DFT results

Co4NiCu3 (R-3m)
functional: DFT-r2SCAN
electronic DOS in a window of about ±0.2 eV centered on the Fermi energy: 0.827 states/eV per atom
spin polarization near the Fermi level: -64.57 %
largest atomic spin magnetic moment: 1.879 Bohr magnetons

Sc2SiO4(CO3) (No. 2), electrons as charge carriers
functional: r2SCAN + SOC
maximum power factor divided by relaxation time at 300 K: 11 ×10¹⁰ W/(m K² s)
maximum power factor divided by relaxation time at 600 K: 12 ×10¹⁰ W/(m K² s)
maximum power factor divided by relaxation time at 900 K: 12 ×10¹⁰ W/(m K² s)